## RhPd₅ (P4/mmm, #123)
DFT (r2SCAN) results
Rh magnetic moment: 1.32 Bohr magnetons

## Ni3Zn2P (R-3m)
DFT (r2SCAN) results
⟨V_Bader⟩(Ni): 11.3 Å3
⟨V_Bader⟩(Zn): 11.7 Å3
⟨V_Bader⟩(P): 13.6 Å3

## AgBiS2 (R-3m)
r2SCAN shifted to the HSE06 gap+SOC results
refractive index extrapolated to infinite wavelength: 2.97
clamped-ion dielectric permittivity ε(∞): 8.81
refractive index at 589 nm: 3.68
birefringence in the long-wavelength limit: 0.017
double refraction for 589 nm light: 0.261
direct absorption edge (α = 1 μm⁻¹): 2.22 eV

## BaSrAg2P2 (P-3m1)
DFT (PBEsol) results
E_form: -0.79 eV per atom

## C₂₆H₃₆NiO₄P₂ (P-1, #2)
r2SCAN+rVV10 results
magnetic moment per atom: 0.03 μ_B/atom

## BaMnFeF₇ (C2/c, #15)
r2SCAN+U results
barium 5p occupation number per atom: 6.0
occupied Ba 5p band center relative to the valence band maximum: -11.23 eV
manganese 3d occupation number per atom: 5.1
occupied Mn 3d band center relative to the valence band maximum: -2.06 eV
iron 3d occupation number per atom: 5.5
occupied Fe 3d band center relative to the valence band maximum: -7.09 eV

## MnCo (R-3m, #166)
WC results
remark: not the ground state; doubtful
DOS within ~0.2 eV of E_F: 1.678 states/eV per atom
⟨v_F⟩: 3.144 10⁵ m/s

## Sr₆Bi₃Sb (P2₁/c, #14)
r2SCAN+rVV10 results
formation energy relative to the convex hull: 89 meV/atom
E_coh per atom: 3.27 eV per atom
volumetric mass density: 4.98 g/cm^3
spin-orbit-corrected formation energy per atom: -1.051 eV per atom

## Mn₃Rh₄Sb (I4/mmm, #139)
DFT (r2SCAN) results
ρλ along the worst axis: 33.0 ×10⁻¹⁶ Ω m²
spin polarization of the current: 79 %

## C₁₂H₁₀N₄O₂ (P2₁/c, #14)
r2SCAN+rVV10 results
elastic tensor component C44: 6.8 GPa
elastic tensor component C55: 3.0 GPa
elastic tensor component C66: 14.0 GPa
elastic tensor component C15: -0.2 GPa
elastic tensor component C25: -1.0 GPa
elastic tensor component C35: 0.1 GPa

## MgSc₂SeSTe₂ (P1, #1)
MACE-MPA-0 (machine-learned potential) results
B_0: 21 GPa

## stannite CuZn₂InS₄ (I-42m, #121)
Boltzmann equation in the hybrid HSE06 results
fractional contribution of the wave-like channel to κ_ph at T = 300 K (BTE, HSE06 force constants): 1.06 %
lattice thermal conductivity anisotropy ratio κ_max/κ_min at 300 K (BTE, HSE06): 1.02
lattice contribution to the thermal conductivity at 300 K, minimized over direction (Boltzmann equation, HSE06 hybrid functional): 13.38 W/(m K)
average phonon broadening relative to mode frequency at 300 K from the BTE with the HSE06 hybrid functional: 1.94 %
average lattice thermal conductivity at 300 K (HSE06): 13.5 W/(m K)

## TiMoCAs (P6₃mc, #186)
DFT (PBEsol) results
lowest zone-center optical phonon frequency (negative if imaginary): 108.3 1/cm
ρ_ph(300 K) in the ab plane: 34.15 μΩ·cm
phonon-limited resistivity along the c axis at 300 K: 29.30 μΩ·cm
electron-phonon interaction constant lambda: 0.626
average distance an electron travels between collisions at 300 K: 3.790 nm

## Ni₂RhSb₂Te₂ (P-3m1, #164)
DFT (r2SCAN) results
volumetric mass density: 8.00 g/cm^3
energy relative to the most stable decomposition products: 28 meV/atom
E_coh per atom: 3.81 eV per atom
DOS at the Fermi level: 0.32 per eV per atom

## Ac₃ScRh₂O₉ (P-3m1, #164)
hybrid DFT (HSE06) results
calculated electronic band gap: 2.97 eV

## TlH₂PO₃ (Pna2₁, #33), holes
HSE06+SOC results
Seebeck coefficient α for a doping density of 1e+18/cm³ at 900 K: 748 uV/K
Seebeck coefficient α for a doping density of 1e+19/cm³ at 900 K: 549 uV/K
Seebeck coefficient α for a doping density of 1e+20/cm³ at 900 K: 351 uV/K
Seebeck coefficient α for a doping density of 1e+21/cm³ at 900 K: 151 uV/K

## BaIn₄Ga (Cmcm, #63)
DFT (r2SCAN) results
barium 5p occupation number per atom: 5.9
barium 5p band centre (filled states only, Fermi level at zero): -14.04 eV
indium 5s occupation number per atom: 1.3
indium 5s band centre (filled states only, Fermi level at zero): -4.91 eV
indium 5p occupation number per atom: 1.9
indium 5p band centre (filled states only, Fermi level at zero): -2.97 eV

## Na₂FeTeO₆ (R3, #146)
r2SCAN+SOC results
spin-only saturation magnetization μ₀M_s: 0.38 T

## La4Y3 (Immm)
DFT (r2SCAN) results
ω_p: 2.35 eV
r.m.s. Fermi speed: 2.67 ×10⁵ m/s
electrical resistivity times electron MFP: 25.8 ×10⁻¹⁶ Ω m²
smallest principal plasma frequency: 1.75 eV
maximum Drude plasma frequency: 2.94 eV
ρ_0λ along the best axis: 17.8 ×10⁻¹⁶ Ω m²

## NaTmS2 (R-3m), electrons
hybrid DFT (HSE06) results
Seebeck coefficient α for a doping density of 1e+18/cm³ at 300 K: -530 uV/K
Seebeck coefficient α for a doping density of 1e+19/cm³ at 300 K: -334 uV/K
Seebeck coefficient α for a doping density of 1e+20/cm³ at 300 K: -152 uV/K
Seebeck coefficient α for a doping density of 1e+21/cm³ at 300 K: -41 uV/K

## Hf₂SnP (R3m, #160)
DFT (r2SCAN) results
absorption cross section per unit volume of a small sphere in water from 400 to 700 nm: 13 μm²/μm³
absorption cross section per unit volume of a small sphere in water from 700 to 1350 nm: 6.5 μm²/μm³

## CaO₂ (C2/c, #15), point defect Cl_O
r2SCAN with HSE06 band edges results
full width at half maximum of the emission band at 300 K for electron capture at charge 0: 0.79 eV

## Ti₄C₂PS (P-6m2, #187)
r2SCAN+SOC results
E_form: -1.32 eV per atom

## MnCrS₄ (P2/m, #10)
r2SCAN+rVV10 results
imaginary part of the interband dielectric function at 0.5 eV: 24
imaginary part of the interband dielectric function at 0.75 eV: 17
imaginary part of the interband dielectric function at 1 eV: 13
imaginary part of the interband dielectric function at 1.25 eV: 12
imaginary part of the interband dielectric function at 1.5 eV: 8.8
imaginary part of the interband dielectric function at 2 eV: 8.9